DFT results

rhombohedral Th2Co17 by r2SCAN -> ΔE_hull 0.0 meV/atom, cohesive energy per atom 4.91 eV per atom, total density of states (TDOS) at EF 1.02 per eV per atom, γ_band 45.6 mJ/(mol K²), ρ 9.96 g cm⁻³, formation energy per atom including spin-orbit coupling -0.064 eV per atom
LuScCoSi2 in C2/m by r2SCAN -> ΔE_hull 16 meV/atom, cohesive energy per atom 5.28 eV per atom, total density of states (TDOS) at EF 0.45 per eV per atom, γ_band 5.35 mJ/(mol K²), ρ 6.66 g cm⁻³
thiospinel MgCr2S4 by r2SCAN -> lattice vibrational entropy at 50 K 7.7 J/(mol K), lattice vibrational entropy at 100 K 35.0 J/(mol K), lattice vibrational entropy at 200 K 105.7 J/(mol K), lattice vibrational entropy at 298 K 162.4 J/(mol K), lattice vibrational entropy at 600 K 275.1 J/(mol K), lattice vibrational entropy at 1000 K 362.6 J/(mol K)
SrGaSn5 in P3m1, no. 156 by PET-MAD, harmonic, at constant volume, on a structure that the potential relaxed and DFT didn't -> harmonic heat capacity at 298 K by a learned potential 168.7 J/(mol K)
Mn3Fe5 in R-3m, no. 166 by PBEsol+DMFT (remark: not the ground state) -> γel 54.792 mJ/(mol K²)
FeRhCu in I4mm, no. 107 by r2SCAN -> ΔE_hull 86 meV/atom, cohesive energy per atom 4.74 eV per atom, total density of states (TDOS) at EF 0.13 per eV per atom, γ_band 0.93 mJ/(mol K²), ρ 9.66 g cm⁻³
SrPdGa in P21/c, no. 14 by r2SCAN -> ΔE_hull 0.0 meV/atom, cohesive energy per atom 3.63 eV per atom, total density of states (TDOS) at EF 0.36 per eV per atom, γ_band 2.52 mJ/(mol K²), ρ 6.15 g cm⁻³
Ag3SnSe4 in I-42m, no. 121 by r2SCAN+rVV10 -> ΔE_hull 48 meV/atom, cohesive energy per atom 3.17 eV per atom, total density of states (TDOS) at EF 0.66 per eV per atom, γ_band 12.40 mJ/(mol K²), ρ 5.89 g cm⁻³, formation energy per atom including spin-orbit coupling -0.191 eV per atom
CaZn6Ge2 in P4/mmm by r2SCAN -> ΔE_hull 73 meV/atom, cohesive energy per atom 2.25 eV per atom, total density of states (TDOS) at EF 0.21 per eV per atom, γ_band 4.50 mJ/(mol K²), ρ 6.29 g cm⁻³
Ti6MnFe in I4/mmm, no. 139 by r2SCAN -> ΔE_hull 51 meV/atom, cohesive energy per atom 4.54 eV per atom, total density of states (TDOS) at EF 0.73 per eV per atom, γ_band 13.84 mJ/(mol K²), ρ 5.46 g cm⁻³
Mn2Co4Zn2C in I4/mmm, no. 139 by r2SCAN -> ΔE_hull 100 meV/atom, cohesive energy per atom 4.01 eV per atom, total density of states (TDOS) at EF 0.51 per eV per atom, γ_band 10.89 mJ/(mol K²), ρ 8.05 g cm⁻³
NbCuGa2 in P4/mmm by r2SCAN -> Cv(50 K) 25.6 J/(mol K), Cv(100 K) 63.6 J/(mol K), Cv(200 K) 88.0 J/(mol K), Cv(298 K) 94.0 J/(mol K), Cv(600 K) 98.4 J/(mol K), Cv(1000 K) 99.2 J/(mol K)
Hf2Ta2Ir in I4/mmm, no. 139 by r2SCAN -> ΔE_hull 81 meV/atom, cohesive energy per atom 7.57 eV per atom, total density of states (TDOS) at EF 0.91 per eV per atom, γ_band 10.75 mJ/(mol K²), ρ 16.49 g cm⁻³, formation energy per atom including spin-orbit coupling -0.416 eV per atom
Zr6Co5Cu in Immm, no. 71 by r2SCAN -> ΔE_hull 18 meV/atom, cohesive energy per atom 5.41 eV per atom, total density of states (TDOS) at EF 0.55 per eV per atom, γ_band 15.6 mJ/(mol K²), ρ 7.51 g cm⁻³
half-Heusler CePtBi by r2SCAN+rVV10 -> Cv(50 K) 41.7 J/(mol K), Cv(100 K) 63.0 J/(mol K), Cv(200 K) 71.7 J/(mol K), Cv(298 K) 73.2 J/(mol K), Cv(600 K) 74.4 J/(mol K), Cv(1000 K) 74.7 J/(mol K)
amorphous Hf26.8Zr3.7Lu3.4O66.1 by r2SCAN+rVV10 (remark: a learned potential made the glass) -> phonon contribution to the entropy at room temperature 2.47 k_B per atom, ZPVE 66.5 meV/atom
Ba15CaHf16O48 in Cm, no. 8, element: Ca by a learned potential, harmonic, at constant volume, without any electrons' part, on a structure that the potential relaxed and DFT didn't -> harmonic heat capacity at 298 K by a learned potential 1648 J/(mol K)
C4H8Cl2CoO2 in C2/c by r2SCAN+rVV10 -> lattice vibrational entropy at 50 K 19 J/(mol K), lattice vibrational entropy at 100 K 61 J/(mol K), lattice vibrational entropy at 200 K 139 J/(mol K), lattice vibrational entropy at 298 K 201 J/(mol K), lattice vibrational entropy at 600 K 354 J/(mol K), lattice vibrational entropy at 1000 K 507 J/(mol K)
LaMgIn5 in P4/mmm, no. 123 by r2SCAN -> ΔE_hull 33 meV/atom, cohesive energy per atom 2.87 eV per atom, total density of states (TDOS) at EF 0.36 per eV per atom, γ_band 5.88 mJ/(mol K²), ρ 6.49 g cm⁻³
TiW2Mn, film with its surfaces parallel to the (110) planes, about 9 Å thick, with Zr for the outermost Ti by PBEsol+DMFT -> γel 16.616 mJ/(mol K²)
TiN by PBEsol+DMFT -> γel 2.330 mJ/(mol K²); vs lab value: Sommerfeld coefficient 2.5 mJ/(mol K²) (low-temperature specific heat)
Mg2VTaN4 in P2/m, on the lattice of Mg2TiTaN4 by PBEsol+DMFT -> γel 45.696 mJ/(mol K²)
Sc4Bi3Te in Cmmm, no. 65 by r2SCAN+rVV10 -> Cv(50 K) 80.8 J/(mol K), Cv(100 K) 146.4 J/(mol K), Cv(200 K) 183.2 J/(mol K), Cv(298 K) 192.0 J/(mol K), Cv(600 K) 197.6 J/(mol K), Cv(1000 K) 199.2 J/(mol K)
TiVN in P4/mmm, on the lattice of TiTaN by PBEsol+DMFT -> γel 6.063 mJ/(mol K²)